Calculated properties

When CdSiO3 [R-3] is calculated with PBEsol, the lowest optical phonon at the zone centre (negative if imaginary) is 117.8 cm⁻¹, the mean electronic relative permittivity is 4.203, the long-wavelength refractive index (mean over directions) is 2.050 and the birefringence (extraordinary less ordinary index) is 0.140. Measurements on CdSiO3 (orthorhombic) find a refractive index of 1.739 (at 589 nm).
When monoclinic MgO₄W (under biaxial strain of +2% in the (001) plane) is calculated with HSE06, the lowest optical phonon at the zone centre (negative if imaginary) is 88.40 cm⁻¹.
We ran PET-OMat-S (machine-learned potential) on CuGe₂PtSr [I4̄m2, No. 119] and found that its lowest optical phonon at the zone centre (negative if imaginary) is 22.18 cm⁻¹.
When ordered Mg₀.₂₅Zn₀.₇₅S₀.₇₅Te₀.₂₅ [Pmn2₁, No. 31] is calculated with HSE06, the lowest optical phonon at the zone centre (negative if imaginary) is 56.15 cm⁻¹.
When ordered Zr₁.₅Ti₀.₅CIn [P3m1, No. 156] is calculated with PET-MAD-S 1.6 (machine-learned potential), the lowest optical phonon at the zone centre (negative if imaginary) is 57.48 cm⁻¹.
We ran r2SCAN on CaPbSO6 [P312] and found that its lowest optical phonon at the zone centre (negative if imaginary) is 60.68 cm⁻¹, its mean electronic relative permittivity is 3.983, its long-wavelength refractive index (mean over directions) is 1.996 and its birefringence (extraordinary less ordinary index) is -0.359.
When AgAuS₂ [C2/m, No. 12] ([100] axis strained uniaxially by -1%) is calculated with LDA, the lowest optical phonon at the zone centre (negative if imaginary) is 61.54 cm⁻¹.
When Ca₂CuGaRh [Imm2, No. 44] is calculated with HISS, the lowest optical phonon at the zone centre (negative if imaginary) is 106.8 cm⁻¹.
We ran PBEsol on BiCl₆InRb₂ [R3, No. 146] and found that its lowest optical phonon at the zone centre (negative if imaginary) is 44.67 cm⁻¹, its mean electronic relative permittivity is 4.064 and its long-wavelength refractive index (mean over directions) is 2.016.
We ran PBEsol on AlCuHg₂Te₄ [Cm, No. 8] and found that its lowest optical phonon at the zone centre (negative if imaginary) is 18.50 cm⁻¹.
We ran r2SCAN on Br₂Li₅N [Immm, No. 71] ([010]–[100] shear strain: +2.25%) and found that its lowest optical phonon at the zone centre (negative if imaginary) is 80.43 cm⁻¹.
We ran PBEsol on PSiW₂ [P4mm, No. 99] and found that its lowest optical phonon at the zone centre (negative if imaginary) is 154.7 cm⁻¹, its resistivity from phonons at 300 K (in the basal plane) is 12.76 μΩ cm, its resistivity from phonons at 300 K (along c) is 10.62 μΩ cm, its electron-phonon coupling constant λ is 0.281 and its electrons' mean free path at 300 K is 11.63 nm.